Calculated properties

We ran r2SCAN+rVV10 with HSE06 band edges on a ZrSi2(001) contact on cubic C(110) (remark: this method failed a lab check: a barrier's change between two metals on one substrate) and found that its φ_Bn is 4.42 eV and its φ_Bp is 0.89 eV. When an Ir(110) contact on As2Te3(100) is calculated with r2SCAN+rVV10 with HSE06 band edges (remark: this method failed a lab check: a barrier's change between two metals on one substrate), the φ_Bn is 0.297 eV and the φ_Bp is 0.368 eV. We ran r2SCAN with HSE06 band edges on a Ti2Pd3/AlGaAs2(001) Schottky junction (remark: this method failed its lab check) and found that its φ_Bn is 0.98 eV and its φ_Bp is 0.76 eV. We ran r2SCAN+rVV10 with HSE06 band edges on a PdSb2(110) contact on Th3Sb4(110) (remark: this method failed a lab check: a barrier's change between two metals on one substrate) and found that its φ_Bn is -0.05 eV and its φ_Bp is 0.18 eV. We ran r2SCAN with HSE06 band edges on FeGe on GaN(0001) (remark: this method failed its lab check) and found that its φ_Bn is 1.07 eV and its φ_Bp is 2.09 eV. When monolayer ZrS3 on TaSe2 is calculated with r2SCAN+rVV10 with HSE06 band edges (remark: this method failed a lab check: a barrier's change between two contacts, against spectra), the φ_Bn is 0.92 eV and the φ_Bp is 1.104 eV. We ran r2SCAN with HSE06 band edges on a HfN/AlGaN2(000-1) Schottky junction (remark: this method failed its lab check) and found that its φ_Bn is 2.00 eV and its φ_Bp is 2.18 eV. We ran r2SCAN+rVV10 with HSE06 band edges on the Pt(111)/B-type pentoxide-type Ta2O5(110) interface and found that its φ_Bn is 2.57 eV. In the lab, Pt on Ta2O5 shows a Schottky barrier for electrons of 0.7 eV (film, in Pt/Ta2O5/HfO2-x/Ti memristor stack).